r²SCAN predicts that Li$_{2}$BeGeS$_{4}$ [I-4] has a computed smallest direct gap of 3.57 eV. PET-OMat-S (machine-learned potential) predicts that ZrTi3N2 [Amm2] has an E$_{form}$ of -1.3 eV atom⁻¹.